First-principles data

| Formula | Space group | Theory | Remark | Result |
|---|---|---|---|---|
| cadmium copper oxide CdCu3O4 | P3m1 | MACE-MPA-0 (machine-learned potential) | - | unit cell volume 102.4 Å³; number of atoms in the cell 8 |
| thallium lead chloride Tl2PbCl4 | C2/m | SevenNet-0 (machine-learned potential) | doubtful: it relaxed to a cell whose proportions differ from the given one's by over 8% | unit cell volume (14 atoms) 485.5 Å³ |
| AcRhB2O6 | R-3 | DFT-r2SCAN | - | unit cell volume (hexagonal axes) 354.6 Å³; number of formula units Z 3 |
| shandite-type Sn2Ni3S2 | - | SevenNet-l3i5 (machine-learned potential) | - | unit cell volume (hexagonal axes) 354.7 Å³; number of atoms in the cell 21; volume per atom 16.89 Å³ |
| Ni4Rh3PdAs2P2 | Fmm2 | DFT-PBEsol | - | unit cell volume 598.4 Å³; number of formula units Z 4 |
| titanium tin oxide TiSnO4 | I41md | HSE12s | - | unit cell volume 263.7 Å³; number of formula units Z 4; volume per atom 10.99 Å³ |
| Co-Ti-Ga compound Co2TiGa | Fm-3m | MS2 | - | unit cell volume (Z = 4) 196.6 Å³ |
| Fe-Pt-Co compound Fe3Pt2Co3 | P-4m2 | EAM (force field) | - | unit cell volume 94.86 Å³; number of atoms in the cell 8 |
| sodium gallium indium chloride NaGaIn2Cl6 | R-3 | optB88-vdW | - | unit cell volume (hexagonal axes, 30 atoms) 770.7 Å³ |
| Bi2NiMnO6 | P21/c | DFT-r2SCAN | - | unit cell volume (Z = 2) 230.0 Å³ |
| Fe5Si3 | Cmmm | DFT-PBEsol | - | unit cell volume (Z = 2) 165.5 Å³ |
| Ti3C2As | P63/mmc | DFT-PBEsol | - | unit cell volume (Z = 2) 142.7 Å³ |
| Ta-Mo-Co compound TaMoCo | I4mm | EAM (force field) | doubtful: it relaxed to a cell whose proportions differ from the given one's by over 8% | unit cell volume 89.82 Å³; number of atoms in the cell 6 |
| Y5Pd2In | I4/mcm | DFT-r2SCAN | - | unit cell volume (32 atoms) 836.5 Å³ |
| Rh-Zn-Au-Bi compound Rh2ZnAuBi8 | I4/mmm | DFT-HSE06 | - | unit cell volume 633.8 Å³; number of formula units Z 2; volume per atom 26.41 Å³ |
| Sc3Si2N3O4 | I-4m2 | SevenNet-0 (machine-learned potential) | - | unit cell volume 232.4 Å³; number of formula units Z 2 |
| potassium strontium antimonide KSrSb | P63/mmc | DFT (LDA) | - | unit cell volume (Z = 2) 196.0 Å³ |
| ruthenium silicide RuSi | P63/mmc | PET-OMAD-S (machine-learned potential) | - | unit cell volume (4 atoms) 55.53 Å³ |
| CdGeO3 | R-3c | DFT-PBEsol | - | unit cell volume (hexagonal axes, Z = 6) 312.1 Å³ |
| calcium rhodium phosphide CaRh2P2 | I4/mmm | DFT-PBEsol | - | unit cell volume (Z = 2) 153.0 Å³; volume per atom 15.30 Å³ |
| SiTe2 | P21/c | r²SCAN+rVV10 | - | unit cell volume (12 atoms) 404.3 Å³ |
| Ga5P4As | Imm2 | DFT (LDA) | - | unit cell volume 403.7 Å³; number of formula units Z 2 |
| titanium molybdenum germanide TiMoGe2 | Imm2 | DFT-r2SCAN | - | unit cell volume 122.5 Å³; number of atoms in the cell 8 |
| EuSiB2O6 | R-3 | DFT-r2SCAN | - | unit cell volume (hexagonal axes) 305.4 Å³; number of atoms in the cell 30; volume per atom 10.18 Å³ |